Q: What does r²SCAN give for Sr7CaPt2O12 (space group R32) (for T = 300 K)?
A: The median mean free path Λ of thermal energy carriers is 30 nm, the median speed of heat-carrying phonons is 2.8 km/s and the κ-weighted median phonon relaxation time is 8.8 ps.

Task: estimate the r²SCAN+U result for La2ZnFeO6 (space group R-3) (for T = 300 K).
Answer: median mean free path Λ of thermal energy carriers 0.91 nm, median speed of heat-carrying phonons 2.3 km/s and κ-weighted median phonon relaxation time 0.42 ps

Q: What does r²SCAN+rVV10 give for CdI2-type hafnium(IV) telluride (for T = 600 K)?
A: The median mean free path Λ of thermal energy carriers is 24 nm, the median speed of heat-carrying phonons is 1.6 km/s and the κ-weighted median phonon relaxation time is 12 ps.

Task: estimate the r²SCAN result for Li4TiO4 (space group Cmcm) (at 600 K).
Answer: median mean free path Λ of thermal energy carriers 11 nm, median speed of heat-carrying phonons 4.1 km/s and κ-weighted median phonon relaxation time 2.5 ps

Task: estimate the r²SCAN result for Ti2Ge3Si (space group C222_1) (for T = 300 K).
Answer: median mean free path Λ of thermal energy carriers 87 nm, median speed of heat-carrying phonons 3.4 km/s and κ-weighted median phonon relaxation time 23 ps

Task: estimate the r²SCAN result for Cu2CdGeSeS3 (space group Cm) (for T = 300 K).
Answer: median mean free path Λ of thermal energy carriers 130 nm, median speed of heat-carrying phonons 2.3 km/s and κ-weighted median phonon relaxation time 53 ps

Task: estimate the r²SCAN result for C40 chromium disilicide (space group P6_222) (for T = 600 K).
Answer: median mean free path Λ of thermal energy carriers 15 nm, median speed of heat-carrying phonons 4.7 km/s and κ-weighted median phonon relaxation time 3.8 ps

Q: What does r²SCAN+rVV10 give for InAlTe3 (space group Cc) (for T = 300 K)?
A: The median mean free path Λ of thermal energy carriers is 62 nm, the median speed of heat-carrying phonons is 1.6 km/s and the κ-weighted median phonon relaxation time is 37 ps.

Task: estimate the r²SCAN result for Hf2TiO6 (space group P4_2/mnm) (for T = 600 K).
Answer: median mean free path Λ of thermal energy carriers 5.6 nm, median speed of heat-carrying phonons 3.2 km/s and κ-weighted median phonon relaxation time 2.1 ps

Q: What does r²SCAN+rVV10 give for KSb2 (space group C2/m) (at 300 K)?
A: The median mean free path Λ of thermal energy carriers is 10 nm, the median speed of heat-carrying phonons is 1.4 km/s and the κ-weighted median phonon relaxation time is 6.6 ps.

Task: estimate the r²SCAN+rVV10 result for PdGeSeS2 (space group C2/m) (for T = 600 K).
Answer: median mean free path Λ of thermal energy carriers 23 nm, median speed of heat-carrying phonons 2.3 km/s and κ-weighted median phonon relaxation time 8.2 ps

Q: What does r²SCAN give for cristobalite-type boron arsenate (for T = 600 K)?
A: The median mean free path Λ of thermal energy carriers is 29 nm, the median speed of heat-carrying phonons is 4.0 km/s and the κ-weighted median phonon relaxation time is 7.4 ps.

Task: estimate the r²SCAN result for Cu2InBS4 (space group I-4) (for T = 600 K).
Answer: median mean free path Λ of thermal energy carriers 29 nm, median speed of heat-carrying phonons 2.5 km/s and κ-weighted median phonon relaxation time 9.8 ps

Task: estimate the r²SCAN result for copper(II) molybdate-III (for T = 600 K).
Answer: median mean free path Λ of thermal energy carriers 9.0 nm, median speed of heat-carrying phonons 3.0 km/s and κ-weighted median phonon relaxation time 2.8 ps

Q: What does r²SCAN give for CuHg2AlS4 (space group I-4) (for T = 300 K)?
A: The median mean free path Λ of thermal energy carriers is 51 nm, the median speed of heat-carrying phonons is 1.7 km/s and the κ-weighted median phonon relaxation time is 22 ps.

Task: estimate the r²SCAN+rVV10 result for TiOF2 (space group C2221) (at 600 K).
Answer: median mean free path Λ of thermal energy carriers 5.3 nm, median speed of heat-carrying phonons 3.1 km/s and κ-weighted median phonon relaxation time 1.9 ps

Q: What does r²SCAN give for B-tantalum(V) oxide (for T = 600 K)?
A: The median mean free path Λ of thermal energy carriers is 16 nm, the median speed of heat-carrying phonons is 2.6 km/s and the κ-weighted median phonon relaxation time is 6.0 ps.

Q: What does r²SCAN+rVV10 give for Ba4SeS3 (space group Cmmm) (for T = 600 K)?
A: The median mean free path Λ of thermal energy carriers is 35 nm, the median speed of heat-carrying phonons is 1.9 km/s and the κ-weighted median phonon relaxation time is 15 ps.

Task: estimate the r²SCAN result for Sr2Ti7O16 (space group R-3) (at 300 K).
Answer: median mean free path Λ of thermal energy carriers 5.2 nm, median speed of heat-carrying phonons 3.8 km/s and κ-weighted median phonon relaxation time 1.7 ps

Task: estimate the r²SCAN result for scandium orthoniobate (space group C2/m) (for T = 600 K).
Answer: median mean free path Λ of thermal energy carriers 16 nm, median speed of heat-carrying phonons 3.5 km/s and κ-weighted median phonon relaxation time 3.5 ps

Task: estimate the r²SCAN+rVV10 result for Ba2AsP (space group Cm) (for T = 300 K).
Answer: median mean free path Λ of thermal energy carriers 24 nm, median speed of heat-carrying phonons 2.0 km/s and κ-weighted median phonon relaxation time 11 ps

Q: What does r²SCAN+U+rVV10 give for CoTeO4 (space group P2/m) (for T = 600 K)?
A: The median mean free path Λ of thermal energy carriers is 15 nm, the median speed of heat-carrying phonons is 3.8 km/s and the κ-weighted median phonon relaxation time is 3.7 ps.

Q: What does r²SCAN give for InGaO3 (space group R-3) (at 600 K)?
A: The median mean free path Λ of thermal energy carriers is 37 nm, the median speed of heat-carrying phonons is 3.4 km/s and the κ-weighted median phonon relaxation time is 8.5 ps.

Q: What does r²SCAN give for yttrium ultraphosphate (space group C2/c) (for T = 600 K)?
A: The median mean free path Λ of thermal energy carriers is 9.7 nm, the median speed of heat-carrying phonons is 3.1 km/s and the κ-weighted median phonon relaxation time is 2.6 ps.

Task: estimate the r²SCAN result for CaCuP4O12 (space group C2/c) (for T = 300 K).
Answer: median mean free path Λ of thermal energy carriers 12 nm and median speed of heat-carrying phonons 2.8 km/s

Task: estimate the r²SCAN+rVV10 result for MgCd4Se5 (space group I-4) (for T = 300 K).
Answer: median mean free path Λ of thermal energy carriers 190 nm, median speed of heat-carrying phonons 2.0 km/s and κ-weighted median phonon relaxation time 79 ps

Task: estimate the r²SCAN result for YZnAsO (space group P4/nmm) (for T = 600 K).
Answer: median mean free path Λ of thermal energy carriers 5.8 nm, median speed of heat-carrying phonons 2.6 km/s and κ-weighted median phonon relaxation time 2.7 ps

Task: estimate the r²SCAN result for GaAl7O12 (space group R-3) (at 300 K).
Answer: median mean free path Λ of thermal energy carriers 98 nm, median speed of heat-carrying phonons 5.9 km/s and κ-weighted median phonon relaxation time 15 ps

Task: estimate the r²SCAN+rVV10 result for matlockite-type barium hydride bromide (for T = 600 K).
Answer: median mean free path Λ of thermal energy carriers 7.3 nm, median speed of heat-carrying phonons 1.7 km/s and κ-weighted median phonon relaxation time 4.4 ps

Q: What does r²SCAN give for A-site-ordered spinel CuInCr4S8 (for T = 600 K)?
A: The median mean free path Λ of thermal energy carriers is 78 nm, the median speed of heat-carrying phonons is 2.9 km/s and the κ-weighted median phonon relaxation time is 21 ps.

Task: estimate the r²SCAN result for YSc3O6 (space group P2_1/m) (for T = 600 K).
Answer: median mean free path Λ of thermal energy carriers 7.2 nm, median speed of heat-carrying phonons 3.7 km/s and κ-weighted median phonon relaxation time 1.9 ps

Q: What does r²SCAN+rVV10 give for VWSe2S2 (space group P-6m2) (for T = 300 K)?
A: The median mean free path Λ of thermal energy carriers is 220 nm, the median speed of heat-carrying phonons is 2.7 km/s and the κ-weighted median phonon relaxation time is 47 ps.